We ran r2SCAN+rVV10 on RbSnSbSe<sub>3</sub> (P2<sub>1</sub>/m, No. 11) and found that its E<sub>hull</sub> is 49 meV/atom, its cohesive energy is 3.19 eV atom⁻¹, its ρ is 4.84 g/cm^3 and its SOC-corrected formation energy is -0.649 eV atom⁻¹. We ran r2SCAN+rVV10 on the potassium magnesium tin chloride K<sub>2</sub>MgSnCl<sub>6</sub> (P2<sub>1</sub>/c, No. 14) and found that its E<sub>hull</sub> is 28 meV/atom, its cohesive energy is 3.45 eV atom⁻¹, its ρ is 2.70 g/cm^3 and its SOC-corrected formation energy is -1.950 eV atom⁻¹. When the strontium lanthanum silver telluride SrLaAgTe<sub>3</sub> (P2<sub>1</sub>/m, No. 11) is calculated with r2SCAN+rVV10, the E<sub>hull</sub> is 26 meV/atom, the cohesive energy is 4.28 eV atom⁻¹, the ρ is 5.89 g/cm^3 and the SOC-corrected formation energy is -1.468 eV atom⁻¹. When the lithium dysprosium thulium sulfide Li<sub>4</sub>Dy<sub>3</sub>TmS<sub>8</sub> (R-3m, No. 166) is calculated with r2SCAN, the E<sub>hull</sub> is 1 meV/atom and the ρ is 4.84 g/cm^3. When C<sub>4</sub>H<sub>7</sub>Al<sub>3</sub>FN<sub>2</sub>O<sub>12</sub>P<sub>3</sub> (P-1, No. 2) is calculated with r2SCAN+rVV10, the E<sub>hull</sub> is 90 meV/atom, the cohesive energy is 5.33 eV atom⁻¹ and the ρ is 2.08 g/cm^3. We ran r2SCAN+rVV10 on C14H16N4O4Sn (P-1) and found that its E<sub>hull</sub> is 402 meV/atom, its cohesive energy is 4.66 eV atom⁻¹, its ρ is 1.86 g/cm^3 and its SOC-corrected formation energy is -0.065 eV atom⁻¹. We ran r2SCAN+rVV10 on C<sub>17</sub>H<sub>12</sub>Mn<sub>2</sub>O<sub>5</sub> (Pmn2<sub>1</sub>, No. 31) and found that its E<sub>hull</sub> is 300 meV/atom, its cohesive energy is 5.26 eV atom⁻¹ and its ρ is 1.90 g/cm^3. When Ac₂FeO₆Sn (P2₁/c, #14) is calculated with r2SCAN+U, the E<sub>hull</sub> is 3 meV/atom, the ρ is 8.65 g/cm^3 and the SOC-corrected formation energy is -2.824 eV atom⁻¹. We ran r2SCAN on ordered Ba<sub>0.5</sub>Sr<sub>1.5</sub>Pb (Pmc2<sub>1</sub>, No. 26) and found that its E<sub>hull</sub> is 3 meV/atom, its cohesive energy is 2.91 eV atom⁻¹, its ρ is 5.52 g/cm^3 and its SOC-corrected formation energy is -0.751 eV atom⁻¹. We ran r2SCAN+U on the nickel manganese oxide Ni<sub>2</sub>Mn<sub>3</sub>O<sub>8</sub> (C2/m, No. 12) and found that its E<sub>hull</sub> is 29 meV/atom and its ρ is 5.26 g/cm^3. When Fr<sub>2</sub>SnTeSe<sub>2</sub> (C2/m, No. 12) is calculated with r2SCAN+rVV10, the E<sub>hull</sub> is 0.0 meV/atom, the ρ is 5.48 g/cm^3 and the SOC-corrected formation energy is -0.996 eV atom⁻¹. When Ti<sub>3</sub>SBr<sub>6</sub>Cl (P3m1, No. 156) is calculated with r2SCAN+U+rVV10, the E<sub>hull</sub> is 18 meV/atom and the ρ is 4.00 g/cm^3. We ran r2SCAN on Ca<sub>6</sub>N<sub>3</sub>IBr<sub>2</sub> (P-3m1, No. 164) and found that its E<sub>hull</sub> is 4 meV/atom, its cohesive energy is 4.12 eV atom⁻¹, its ρ is 3.72 g/cm^3 and its SOC-corrected formation energy is -1.547 eV atom⁻¹. When FrLi3Te2 (C2/m) is calculated with r2SCAN+rVV10, the E<sub>hull</sub> is 18 meV/atom, the ρ is 4.54 g/cm^3 and the SOC-corrected formation energy is -1.178 eV atom⁻¹. We ran r2SCAN on the sodium silver bismuth arsenide Na<sub>4</sub>Ag<sub>2</sub>BiAs (Amm2, No. 38) and found that its E<sub>hull</sub> is 10 meV/atom, its cohesive energy is 2.31 eV atom⁻¹, its ρ is 4.90 g/cm^3 and its SOC-corrected formation energy is -0.401 eV atom⁻¹. When C<sub>16</sub>H<sub>10</sub>N<sub>4</sub> (P-1, No. 2) is calculated with r2SCAN+rVV10, the E<sub>hull</sub> is 167 meV/atom, the cohesive energy is 5.53 eV atom⁻¹ and the ρ is 1.55 g/cm^3.